Calculated properties

Cu2ZnSiTe2Se2 (space group C2) | DFT-HSE06 | formation energy: -0.42 eV per atom